Simulation summary

| crystal | symmetry | case | functional | remark | result |
|---|---|---|---|---|---|
| Ag₂S₂SnTe₂Zn | #42 | - | HSEsol | - | E_form -0.34 eV atom⁻¹ |
| GaPdY₂ | #11 | - | DFT-r2SCAN | - | unscreened Drude ħω_p 2.89 eV; smallest principal Drude plasma energy ħω_p 2.38 eV; energy of the lowest-lying plasmon 12.82 eV; negative of the ratio of the real to the imaginary part of the permittivity at 633 nm 0.51; solar absorptance of an opaque sample 41 %; visible light transmission (VLT) through a 10 nm film 38 % |
| AuLa₅ | #123 | - | DFT-r2SCAN | - | Im ε_inter at ħω = 0.5 eV 59; Im ε_inter at ħω = 0.75 eV 53; Im ε_inter at ħω = 1 eV 42; Im ε_inter at ħω = 1.25 eV 39; Im ε_inter at ħω = 1.5 eV 32; Im ε_inter at ħω = 2 eV 21 |
| Ge₂KLuO₆ | #15 | - | DFT-r2SCAN | - | absolute value of the nuclear quadrupole coupling constant of lutetium 1066 MHz; maximum lutetium nuclear quadrupole resonance (NQR) frequency 226 MHz; main component Vzz of the EFG tensor at Ge -8.93 ×10²¹ V/m²; germanium electric field gradient (EFG) asymmetry parameter 0.15; absolute value of the nuclear quadrupole coupling constant of germanium 42.3 MHz; maximum germanium nuclear quadrupole resonance (NQR) frequency 7.04 MHz |
| LaNi₂Si₂Y | #164 | - | DFT-r2SCAN | - | plasma energy 4.49 eV; rms Fermi velocity ⟨v_F²⟩^(1/2) 4.34 ×10⁵ m/s; ρ0 × λ 12.1 ×10⁻¹⁶ Ω m²; lowest plasma frequency ωp 2.82 eV; largest intraband plasma frequency 5.13 eV; resistivity scaling figure of merit ρλ for the best axis 10.1 ×10⁻¹⁶ Ω m² |
| SrCaLaSbO6 | Pc | - | DFT-r2SCAN | signs depend on the cell's orientation | second-order non-linear optical coefficient d32 1.98 pm/V; second-order non-linear optical coefficient d31 -1.98 pm/V; second-order non-linear optical coefficient d11 -1.33 pm/V; second-order non-linear optical coefficient d13 0.89 pm/V; second-order non-linear optical coefficient d12 0.75 pm/V; second-order non-linear optical coefficient d33 0.26 pm/V |
| Br₇CsPb₂Rb₂ | #12 | - | r²SCAN with spin–orbit coupling | - | Eg (r2SCAN+SOC) 1.38 eV |
| wurtzite ZnO | P63mc | Mg on Zn's site next to a vacancy of Zn | PBE0 | - | pairing energy ((Mg_Zn-V_Zn)• formed from Mg_Zn× + V_Zn•, positive = bound) 0.00 eV; pairing energy ((Mg_Zn-V_Zn)× formed from Mg_Zn× + V_Zn×, positive = bound) -0.01 eV; pairing energy ((Mg_Zn-V_Zn)′ formed from Mg_Zn× + V_Zn′, positive = bound) -0.01 eV; pairing energy ((Mg_Zn-V_Zn)′′ formed from Mg_Zn× + V_Zn′′, positive = bound) 0.00 eV |